Calculations on germanium-silicon-tellurium glass (29 at.% Ge, 9 at.% Si and 62 at.% Te) with HSE06 (remark: a learned potential made the glass) yield a calculated bandgap without tail states of 1.295 eV. Calculations on NaCl-type scandium bismuthide with r2SCAN+rVV10 yield a C11 of 151 GPa, a C12 of 23.5 GPa and a C44 of 26.0 GPa. With r²SCAN, we obtain for InGaTe₃ (P6₃/mmc, #194) a calculated Eg of 0.0 eV. Calculations on IGTO glass (Ga:Sn:In = 38:33:29) with r2SCAN+rVV10 (remark: a learned potential made the glass; this method failed its lab check; its conductivities tend to be low) yield a κAF at 300 K of 0.796 W/m·K and a Dth at 300 K of 0.319 mm²/s. With r²SCAN, we obtain for Mo6Fe11C5 (C2/m) a ρλ along the worst axis of 21.8 ×10⁻¹⁶ Ω m² and a transport spin polarisation of 0.0 %. With r²SCAN, we obtain for Ca2EuIrO6 (R-3) a calculated Eg of 0.0 eV. With rVV10, we obtain for a 2D slab of VPtSe₃Te (Pm, #6) (1 layer) an energy of cleavage of 0.5 J/m². Calculations on YRhB₂O₆ (C2/c, #15) with r²SCAN yield an average volume per atom of 9 A^3/atom.